YZnIn2 [C2/m] by DFT (PBEsol) → conventional cell volume 173.5 Å³, number of formula units Z 2
Ga2TaTe5 [P2_1/m] by r2SCAN+rVV10 → conventional cell volume 488.2 Å³, number of formula units Z 2, volume per atom 30.51 Å³
Li2Ba4OF8 [P4/mmm] by DFT (r2SCAN) → conventional cell volume 250.2 Å³, number of atoms in the cell 15, volume per atom 16.68 Å³
Pr6Ni2N [P21/c] by DFT (r2SCAN) → conventional cell volume 473.2 Å³, number of atoms in the cell 18
HfW2S6 [P-31m] by optPBE-vdW → conventional cell volume (Z = 1) 179.6 Å³, volume per atom 19.96 Å³
Fe5Ag2Pt2Ni [Pmm2] by PET-OMat-S (machine-learned potential) → conventional cell volume (10 atoms) 133.1 Å³
V15P64S [C2] by DFT (r2SCAN) → conventional cell volume 2686 Å³, number of atoms in the cell 160, volume per atom 16.79 Å³
InGaN2 [Pmn2_1] by DFT (r2SCAN) → conventional cell volume 106.7 Å³, number of formula units Z 2
SbTeCl [P63mc] by rev-vdW-DF2 → conventional cell volume (6 atoms) 187.0 Å³, volume per atom 31.17 Å³
Zn2SiO4 [I-42m] by rigid-ion Morse (force field) → conventional cell volume 172.6 Å³, number of formula units Z 2
LaMnOsO6 [P312] by r2SCAN+U → conventional cell volume (9 atoms) 116.9 Å³
Na2Ca(SO4)2 [C2/c] by DFT (r2SCAN) → conventional cell volume (Z = 4) 656.2 Å³, volume per atom 12.62 Å³
LiCoAlSi [F-43m] by DFT (r2SCAN) → conventional cell volume 180.8 Å³, number of atoms in the cell 16
Mg3CuAl3Si2 [P-62m] by DFT (PBEsol) → conventional cell volume 151.0 Å³, number of formula units Z 1
HfZrTiAg [P4mm] by DFT (r2SCAN) → conventional cell volume (4 atoms) 79.20 Å³
Ru2NiCuAl6 [Amm2] by PET-OMat-S (machine-learned potential) → conventional cell volume (Z = 2) 272.9 Å³
Zr6Si [I4/mmm] by DFT (r2SCAN) → conventional cell volume (Z = 2) 321.7 Å³, volume per atom 22.98 Å³
AgAuCuBi [P3m1] by MACE-MPA-0 (machine-learned potential) → conventional cell volume (Z = 1) 82.44 Å³
MoAl3 [I4/mmm] by RPBE → conventional cell volume 122.3 Å³, number of formula units Z 2, volume per atom 15.29 Å³
Pt2TeSe4 [P2_1/m] by r2SCAN+rVV10 → conventional cell volume (42 atoms) 961.4 Å³
KNdCuWO6 [P2_1] by hybrid DFT (HSE06) → conventional cell volume (20 atoms) 267.4 Å³
LiBaSF [P4/nmm] by r2SCAN+D4 → conventional cell volume (8 atoms) 157.8 Å³
CsLi2SeCl [I4mm] by SCAN+rVV10 → conventional cell volume (10 atoms) 250.8 Å³
ordered Ga0.75Al0.25As [R3m] by PET-MAD-S 1.6 (machine-learned potential) → conventional cell volume (hexagonal axes, 24 atoms) 548.1 Å³
PuB6 [P4/mmm] by SevenNet-l3i5 (machine-learned potential) → conventional cell volume (7 atoms) 69.42 Å³
CaZnPH [P63mc] by DFT (r2SCAN) → conventional cell volume 133.2 Å³, number of formula units Z 2, volume per atom 16.64 Å³
Hf2CN [R-3m] by DFT (r2SCAN) → conventional cell volume (hexagonal axes, Z = 6) 289.7 Å³, volume per atom 12.07 Å³
LiSbS2 [C2/c] by WC → conventional cell volume 317.5 Å³, number of formula units Z 4
Hg4TeSe3 [P-43m] by DFT (r2SCAN) → conventional cell volume 248.1 Å³, number of formula units Z 1
InZn5 [P4/mmm] by hybrid DFT (HSE06) → conventional cell volume (Z = 1) 103.1 Å³
CdZn5S4Se2 [P3m1] by MS2 → conventional cell volume 257.7 Å³, number of formula units Z 1
V2Fe2BiAs [P-4m2] by DFT (r2SCAN) → conventional cell volume 91.75 Å³, number of formula units Z 1